Simulation summary

With r²SCAN+rVV10 with HSE06 band edges, we obtain for Al on Si's site in Ag2MgSiTe4 (space group I-42m) an unpaired electron number in the q = 0 state of 1 and an unpaired electron number in the q = -1 state of 0.00.
Calculations on a Ge vacancy in Al<sub>6</sub>Ge<sub>5</sub> (space group R-3c) (site 18e at 0.35 0 0.25) with r²SCAN with HSE06 band edges yield an unpaired electron number in the q = 0 state of 0.00, an unpaired electron number in the q = -1 state of 1, an unpaired electron number in the q = -2 state of 0.00, an unpaired electron number in the q = -3 state of 1 and an unpaired electron number in the q = -4 state of 0.00.
With r²SCAN+rVV10 with HSE06 band edges, we obtain for interstitial Cu in PdSe2O5 (space group C2/c) (remark: further charges may be stable) an unpaired electron number in the q = +1 state of 0.00 and an unpaired electron number in the q = 0 state of 1.
Calculations on Al on Ge's site in Na2Ga2GeO6 (space group C2/m) with r²SCAN with HSE06 band edges (remark: further charges may be stable) yield an unpaired electron number in the q = 0 state of 1 and an unpaired electron number in the q = -1 state of 0.00.
Calculations on substitutional F on the O site in Cd<sub>2</sub>B<sub>2</sub>O<sub>5</sub> (cadmium pyroborate) (space group P-1) (site 2i at 0.26 0.29 0.52) with r²SCAN with HSE06 band edges yield an unpaired electron number in the q = +1 state of 0.00, an unpaired electron number in the q = 0 state of 1 and an unpaired electron number in the q = -1 state of 0.00.
Calculations on a Te vacancy in VNbCu<sub>6</sub>Te<sub>8</sub> (space group P-42m) (site 4n at 0.25 0.25 0.37) with r²SCAN+rVV10 with HSE06 band edges (remark: further charges may be stable) yield an unpaired electron number in the q = +1 state of 1.
Calculations on a native Sn interstitial in chalcopyrite cadmium tin phosphide with r²SCAN+rVV10 with HSE06 band edges (remark: further charges may be stable) yield an unpaired electron number in the q = +2 state of 0.00, an unpaired electron number in the q = +1 state of 1 and an unpaired electron number in the q = 0 state of 0.00.
Calculations on substitutional Cr on the vanadium site in LaVO<sub>4</sub> (lanthanum vanadate) (space group P2<sub>1</sub>/c) with r²SCAN with HSE06 band edges yield an unpaired electron number in the q = +1 state of 0.00, an unpaired electron number in the q = 0 state of 1 and an unpaired electron number in the q = -1 state of 2.